Calculated properties

We ran LDA on AlN (F-43m) and found that its unit-cell volume is 81.34 Å³ and its number of atoms in the cell is 8.

We ran r2SCAN on MgCdSn2Sb4 (I-4) and found that its unit-cell volume is 1674 Å³ and its number of formula units Z is 6.

We ran r2SCAN on TaAlBa2O6 (Fm-3m, #225) and found that its unit-cell volume (40 atoms) is 507.0 Å³ and its volume per atom is 12.68 Å³.

When body-centered cubic V is calculated with PET-OMat-S (machine-learned potential), the unit-cell volume (2 atoms) is 26.87 Å³.

When Ti2Zr2AsSb (I4mm, #107) is calculated with r2SCAN+SOC, the unit-cell volume is 229.6 Å³ and the number of formula units Z is 2.

We ran PET-OMAD-S (machine-learned potential) on Rh3Ag (Pm-3m, #221) and found that its unit-cell volume is 56.73 Å³ and its number of atoms in the cell is 4.

We ran r2SCAN on CaLaRh2 (P4/mmm) and found that its unit-cell volume (Z = 1) is 85.65 Å³.

We ran BLYP on GaAlCu2O4 (P-3m1, #164) and found that its unit-cell volume is 89.57 Å³ and its number of atoms in the cell is 8.

When Al2BaSe4 (Cccm, #66) is calculated with r2SCAN, the unit-cell volume (Z = 4) is 818.3 Å³.

When GaB4AsSb4 (Cm) is calculated with PBEsol, the unit-cell volume (20 atoms) is 374.4 Å³.

When Zr3N2 (C2/m) is calculated with r2SCAN, the unit-cell volume (Z = 2) is 145.7 Å³ and the volume per atom is 14.57 Å³.

When Hg2WO4 (Pc) is calculated with r2SCAN+U, the unit-cell volume is 222.0 Å³ and the number of atoms in the cell is 14.

We ran HSE06 on SnScBa2O6 (P4/mmm, #123) and found that its unit-cell volume is 143.1 Å³ and its number of formula units Z is 1.

When Y5SiTe5 (C2/m) is calculated with r2SCAN+rVV10, the unit-cell volume (Z = 2) is 673.2 Å³.

We ran PBE on hcp Cd (P63/mmc, #194) and found that its unit-cell volume (2 atoms) is 44.79 Å³.

When MgZnO2 (P3m1) is calculated with r2SCAN, the unit-cell volume is 94.60 Å³, the number of formula units Z is 2 and the volume per atom is 11.83 Å³.